Calculated properties

formula & space group & theory & result \\
\hline
TaW3 & Cmcm & r2SCAN meta-GGA & E_above_hull 8 meV/atom; atomization energy per atom 8.05 eV/atom; electronic DOS g(E_F) 0.33 per eV per atom; Sommerfeld parameter γ from the bare DOS at E_F 3.12 mJ/(mol K²); mass per unit volume 18.64 g/cm³; DFT+SOC formation energy -0.088 eV/atom \\
AlTe2Ti5 & I4/mcm & r2SCAN meta-GGA & E_above_hull 30 meV/atom; atomization energy per atom 4.50 eV/atom; electronic DOS g(E_F) 0.86 per eV per atom; Sommerfeld parameter γ from the bare DOS at E_F 16.24 mJ/(mol K²); mass per unit volume 6.12 g/cm³; DFT+SOC formation energy -0.546 eV/atom \\
Ni5RuPt6 & Immm & r2SCAN meta-GGA & E_above_hull 31 meV/atom; atomization energy per atom 5.39 eV/atom; electronic DOS g(E_F) 0.94 per eV per atom; Sommerfeld parameter γ from the bare DOS at E_F 26.6 mJ/(mol K²); mass per unit volume 16.16 g/cm³; DFT+SOC formation energy -0.082 eV/atom \\
PtSSc2 & Cmcm & r2SCAN meta-GGA & E_above_hull 28 meV/atom; atomization energy per atom 5.87 eV/atom; electronic DOS g(E_F) 0.51 per eV per atom; Sommerfeld parameter γ from the bare DOS at E_F 4.76 mJ/(mol K²); mass per unit volume 7.13 g/cm³; DFT+SOC formation energy -1.687 eV/atom \\
GaLa2Pd5 & I4mm & r2SCAN meta-GGA & E_above_hull 90 meV/atom; atomization energy per atom 4.69 eV/atom; electronic DOS g(E_F) 0.30 per eV per atom; Sommerfeld parameter γ from the bare DOS at E_F 5.68 mJ/(mol K²); mass per unit volume 8.86 g/cm³ \\
InSn & Cmmm & r2SCAN meta-GGA & E_above_hull 118 meV/atom; atomization energy per atom 2.71 eV/atom; electronic DOS g(E_F) 0.48 per eV per atom; Sommerfeld parameter γ from the bare DOS at E_F 2.28 mJ/(mol K²); mass per unit volume 7.20 g/cm³; DFT+SOC formation energy 0.120 eV/atom \\
InLaPd6 & P4/mmm & r2SCAN meta-GGA & E_above_hull 19 meV/atom; atomization energy per atom 4.51 eV/atom; electronic DOS g(E_F) 0.36 per eV per atom; Sommerfeld parameter γ from the bare DOS at E_F 6.72 mJ/(mol K²); mass per unit volume 10.7 g/cm³ \\
Bi2CuMnSe5 & Cmc2_1 & r2SCAN+rVV10 & E_above_hull 65 meV/atom; atomization energy per atom 3.34 eV/atom; electronic DOS g(E_F) 0.34 per eV per atom; Sommerfeld parameter γ from the bare DOS at E_F 7.29 mJ/(mol K²); mass per unit volume 7.22 g/cm³; DFT+SOC formation energy -0.386 eV/atom \\